{"formula": "cubic GaHf3", "sg": "#223", "xc": "GGA-PBEsol", "unit cell volume [Å³]": 155.6, "number of atoms in the cell": 8, "volume per atom [Å³]": 19.44}
{"formula": "rhombohedral AgPt2IrO6", "sg": "#146", "xc": "SevenNet-0 (machine-learned potential)", "volume of the unit cell (hexagonal axes) [Å³]": 358.1, "number of atoms in the cell": 30}
{"formula": "monoclinic CaSrBa4O6", "sg": "#12", "xc": "GGA-PBEsol", "unit cell volume (24 atoms) [Å³]": 451.4}
{"formula": "rhombohedral Ta3Bi2Cs3O12", "sg": "#166", "xc": "r²SCAN", "unit cell volume (hexagonal axes) [Å³]": 1230, "number of formula units Z": 3}
{"formula": "cubic K3Cs", "sg": "#225", "xc": "WC", "remark": "doubtful: the pseudopotential, basis or grid may have caused an error", "cell volume (16 atoms) [Å³]": 1087}
{"formula": "orthorhombic InNi5", "sg": "#65", "xc": "r²SCAN", "remark": "doubtful", "cell volume (12 atoms) [Å³]": 143.4}
{"formula": "Cu2S", "sg": "Pn-3m", "xc": "PET-MAD-S 1.6 (machine-learned potential)", "cell volume [Å³]": 119.3, "number of formula units Z": 2, "volume per atom [Å³]": 19.88}
{"formula": "tetragonal YGdH4", "sg": "#123", "xc": "r²SCAN", "volume of the conventional unit cell (Z = 1) [Å³]": 72.06}